Simulation summary

1. Ir4PdIn5 (space group P4/mmm): r²SCAN electrons per atom (filled shells, Pd 4d) 9.4, band centre from the Fermi level (filled shells, Pd 4d) -3.48 eV, electrons per atom (filled shells, Ir 5d) 8.2, band centre from the Fermi level (filled shells, Ir 5d) -2.62 eV, electrons per atom (filled shells, In 5s) 0.9, band centre from the Fermi level (filled shells, In 5s) -7.19 eV
2. TaAuAl (space group P4/nmm, #129): r²SCAN electrons per atom (filled shells, Ta 5d) 4.1, band centre from the Fermi level (filled shells, Ta 5d) -2.00 eV, electrons per atom (filled shells, Au 5d) 9.6, band centre from the Fermi level (filled shells, Au 5d) -5.12 eV, electrons per atom (filled shells, Al 3p) 2.4, band centre from the Fermi level (filled shells, Al 3p) -3.71 eV
3. La<sub>4</sub>Al<sub>5</sub>Br<sub>2</sub> (space group Cmmm, #65): r²SCAN electrons per atom (filled shells, Br 4p) 5.3, band centre from the Fermi level (filled shells, Br 4p) -5.26 eV
4. Sr<sub>4</sub>MgIn (space group P4/mmm, #123): r²SCAN electrons per atom (filled shells, In 5s) 1.7, band centre from the Fermi level (filled shells, In 5s) -5.08 eV, electrons per atom (filled shells, In 5p) 3.1, band centre from the Fermi level (filled shells, In 5p) -1.10 eV
5. C<sub>28</sub>H<sub>26</sub>N<sub>4</sub>S<sub>4</sub> (space group P-1, #2): r²SCAN+rVV10 electrons per atom (filled shells, S 3p) 3.7, band centre from the valence band top (filled shells, S 3p) -4.12 eV
6. CdCr<sub>2</sub>Se<sub>3</sub>S (space group Imm2, #44): r²SCAN electrons per atom (filled shells, Cd 4d) 10, band centre from the valence band top (filled shells, Cd 4d) -8.40 eV, electrons per atom (filled shells, Cr 3d) 4.7, band centre from the valence band top (filled shells, Cr 3d) -2.09 eV, electrons per atom (filled shells, Se 4p) 4.8, band centre from the valence band top (filled shells, Se 4p) -2.66 eV
7. Y<sub>8</sub>Ni<sub>2</sub>Ru (space group C2/m, #12): r²SCAN electrons per atom (filled shells, Y 4d) 2.1, band centre from the Fermi level (filled shells, Y 4d) -1.39 eV, electrons per atom (filled shells, Ni 3d) 8.8, band centre from the Fermi level (filled shells, Ni 3d) -1.78 eV, electrons per atom (filled shells, Ru 4d) 7.5, band centre from the Fermi level (filled shells, Ru 4d) -1.80 eV
8. Ti<sub>5</sub>RhGa<sub>6</sub> (space group Immm, #71): r²SCAN electrons per atom (filled shells, Ga 4p) 2.4, band centre from the Fermi level (filled shells, Ga 4p) -3.49 eV
9. MnZr<sub>2</sub>TiS<sub>6</sub> (space group R3, #146): r²SCAN electrons per atom (filled shells, Mn 3d) 5.3, band centre from the Fermi level (filled shells, Mn 3d) -3.59 eV, electrons per atom (filled shells, Zr 4d) 2.6, electrons per atom (filled shells, Ti 3d) 2.7, band centre from the Fermi level (filled shells, Ti 3d) -2.58 eV, electrons per atom (filled shells, S 3p) 4.8
10. EuMgCd (space group P-62m, #189): r²SCAN electrons per atom (filled shells, Eu 5d) 2.1, band centre from the Fermi level (filled shells, Eu 5d) -1.61 eV, electrons per atom (filled shells, Eu 4f) 6.9, band centre from the Fermi level (filled shells, Eu 4f) -0.39 eV, electrons per atom (filled shells, Cd 4d) 9.9, band centre from the Fermi level (filled shells, Cd 4d) -9.04 eV
11. Ba<sub>2</sub>InV<sub>3</sub>O<sub>11</sub> (space group P2<sub>1</sub>/c, #14): r²SCAN electrons per atom (filled shells, V 3d) 3.0, band centre from the valence band top (filled shells, V 3d) -2.84 eV, electrons per atom (filled shells, O 2p) 4.9, band centre from the valence band top (filled shells, O 2p) -1.83 eV
12. C15H14N2O4 (space group C2/c): r²SCAN+rVV10 electrons per atom (filled shells, N 2p) 3.6, band centre from the valence band top (filled shells, N 2p) -3.11 eV
13. RbKAs<sub>2</sub>O<sub>6</sub> (space group C2/c, #15): r²SCAN electrons per atom (filled shells, Rb 4p) 6.0, band centre from the valence band top (filled shells, Rb 4p) -7.94 eV, electrons per atom (filled shells, K 3p) 6.0, band centre from the valence band top (filled shells, K 3p) -10.72 eV, electrons per atom (filled shells, As 4s) 0.5, band centre from the valence band top (filled shells, As 4s) -8.01 eV
14. CaTa6Sn6 (space group P6/mmm): r²SCAN electrons per atom (filled shells, Ta 5d) 4.2, band centre from the Fermi level (filled shells, Ta 5d) -2.08 eV, electrons per atom (filled shells, Sn 5s) 1.4, band centre from the Fermi level (filled shells, Sn 5s) -7.83 eV, electrons per atom (filled shells, Sn 5p) 2.9, band centre from the Fermi level (filled shells, Sn 5p) -2.90 eV
15. YGa2Si (space group P4/mmm): r²SCAN electrons per atom (filled shells, Y 4d) 2.5, band centre from the Fermi level (filled shells, Y 4d) -3.17 eV, electrons per atom (filled shells, Ga 4s) 1.2, band centre from the Fermi level (filled shells, Ga 4s) -6.15 eV, electrons per atom (filled shells, Ga 4p) 1.9, band centre from the Fermi level (filled shells, Ga 4p) -3.68 eV
16. RbCuMoCl<sub>6</sub> (space group C2, #5): r²SCAN+U+rVV10 electrons per atom (filled shells, Cl 3p) 5.5, band centre from the valence band top (filled shells, Cl 3p) -2.51 eV
17. BiSF (space group P6<sub>3</sub>mc, #186): r²SCAN electrons per atom (filled shells, Bi 6s) 1.9, band centre from the valence band top (filled shells, Bi 6s) -9.59 eV, electrons per atom (filled shells, Bi 6p) 1.5, band centre from the valence band top (filled shells, Bi 6p) -3.54 eV, electrons per atom (filled shells, S 3p) 4.6, band centre from the valence band top (filled shells, S 3p) -2.01 eV
18. Sc<sub>3</sub>HfZn<sub>2</sub> (space group P4/mmm, #123): r²SCAN electrons per atom (filled shells, Sc 3d) 2.0, band centre from the Fermi level (filled shells, Sc 3d) -1.34 eV, electrons per atom (filled shells, Hf 5d) 3.2, band centre from the Fermi level (filled shells, Hf 5d) -1.05 eV, electrons per atom (filled shells, Zn 3d) 9.9, band centre from the Fermi level (filled shells, Zn 3d) -7.21 eV
19. MnFe<sub>2</sub>I<sub>6</sub>Br<sub>2</sub> (space group P-3, #147): r²SCAN+U+rVV10 electrons per atom (filled shells, Br 4p) 5.4, band centre from the valence band top (filled shells, Br 4p) -1.57 eV
20. YFe2AsN (space group Cmcm): r²SCAN electrons per atom (filled shells, As 4p) 3.9, band centre from the Fermi level (filled shells, As 4p) -5.08 eV, electrons per atom (filled shells, N 2p) 4.3, band centre from the Fermi level (filled shells, N 2p) -4.87 eV
21. V<sub>3</sub>Mo<sub>3</sub>Al<sub>2</sub> (space group R32, #155): r²SCAN electrons per atom (filled shells, V 3d) 3.9, band centre from the Fermi level (filled shells, V 3d) -1.55 eV, electrons per atom (filled shells, Mo 4d) 5.4, band centre from the Fermi level (filled shells, Mo 4d) -2.14 eV, electrons per atom (filled shells, Al 3p) 2.4, band centre from the Fermi level (filled shells, Al 3p) -2.73 eV
22. Ba<sub>6</sub>Zn<sub>5</sub>In (space group Cmmm, #65): r²SCAN electrons per atom (filled shells, In 5p) 3.2, band centre from the Fermi level (filled shells, In 5p) -0.89 eV
23. RhPt6In (space group C2/m): r²SCAN electrons per atom (filled shells, Rh 4d) 8.2, band centre from the Fermi level (filled shells, Rh 4d) -2.64 eV, electrons per atom (filled shells, Pt 5d) 9.0, band centre from the Fermi level (filled shells, Pt 5d) -3.29 eV, electrons per atom (filled shells, In 5s) 1.1, band centre from the Fermi level (filled shells, In 5s) -7.16 eV
24. FrSi(P<sub>2</sub>O<sub>7</sub>)F (space group P2<sub>1</sub>, #4): r²SCAN electrons per atom (filled shells, Si 3p) 0.9, band centre from the valence band top (filled shells, Si 3p) -6.89 eV, electrons per atom (filled shells, P 3p) 1.1, band centre from the valence band top (filled shells, P 3p) -5.82 eV, electrons per atom (filled shells, O 2p) 5.1, band centre from the valence band top (filled shells, O 2p) -3.23 eV
25. TmScO<sub>2</sub>Se (space group P2<sub>1</sub>/m, #11): r²SCAN electrons per atom (filled shells, Tm 5d) 1.4, band centre from the valence band top (filled shells, Tm 5d) -3.71 eV, electrons per atom (filled shells, Sc 3d) 1.3, band centre from the valence band top (filled shells, Sc 3d) -3.63 eV, electrons per atom (filled shells, O 2p) 4.9, band centre from the valence band top (filled shells, O 2p) -3.73 eV
26. Cs<sub>3</sub>Cu<sub>2</sub>Cl<sub>7</sub> (space group Ccce, #68): r²SCAN+U+rVV10 electrons per atom (filled shells, Cs 5p) 6.0, band centre from the valence band top (filled shells, Cs 5p) -6.31 eV, electrons per atom (filled shells, Cu 3d) 9.4, band centre from the valence band top (filled shells, Cu 3d) -3.30 eV, electrons per atom (filled shells, Cl 3p) 5.6, band centre from the valence band top (filled shells, Cl 3p) -1.63 eV
27. ZrSnS3 (space group Pnma): r²SCAN+rVV10 electrons per atom (filled shells, Zr 4d) 2.6, electrons per atom (filled shells, Sn 5s) 1.8, band centre from the valence band top (filled shells, Sn 5s) -5.10 eV, electrons per atom (filled shells, Sn 5p) 1.7, electrons per atom (filled shells, S 3p) 4.6, band centre from the valence band top (filled shells, S 3p) -2.71 eV
28. Sr<sub>2</sub>Pd<sub>4</sub>Ge<sub>3</sub>P (space group P-4m2, #115): r²SCAN electrons per atom (filled shells, P 3p) 3.9, band centre from the Fermi level (filled shells, P 3p) -3.53 eV
29. Ti4MnRu3 (space group P4/mmm): r²SCAN electrons per atom (filled shells, Ti 3d) 2.8, band centre from the Fermi level (filled shells, Ti 3d) -2.41 eV, electrons per atom (filled shells, Mn 3d) 5.8, band centre from the Fermi level (filled shells, Mn 3d) -2.19 eV, electrons per atom (filled shells, Ru 4d) 7.4, band centre from the Fermi level (filled shells, Ru 4d) -2.96 eV
30. C3H4BrCdN3S (space group P2_1/c): r²SCAN+rVV10 electrons per atom (filled shells, Cd 4d) 10, band centre from the valence band top (filled shells, Cd 4d) -7.33 eV, electrons per atom (filled shells, C 2p) 2.6, band centre from the valence band top (filled shells, C 2p) -5.80 eV, electrons per atom (filled shells, N 2p) 3.3, band centre from the valence band top (filled shells, N 2p) -5.27 eV
31. SnNbMoO6 (space group P42nm): r²SCAN+U electrons per atom (filled shells, Sn 5s) 0.6, band centre from the valence band top (filled shells, Sn 5s) -7.90 eV, electrons per atom (filled shells, Sn 5p) 0.8, band centre from the valence band top (filled shells, Sn 5p) -5.66 eV, electrons per atom (filled shells, Nb 4d) 2.5, band centre from the valence band top (filled shells, Nb 4d) -5.24 eV
32. Hf<sub>3</sub>Zr<sub>2</sub>Ge<sub>3</sub> (space group P6<sub>3</sub>/mcm, #193): r²SCAN electrons per atom (filled shells, Hf 5d) 3.0, band centre from the Fermi level (filled shells, Hf 5d) -2.14 eV, electrons per atom (filled shells, Zr 4d) 3.2, band centre from the Fermi level (filled shells, Zr 4d) -2.11 eV, electrons per atom (filled shells, Ge 4s) 1.3, band centre from the Fermi level (filled shells, Ge 4s) -9.27 eV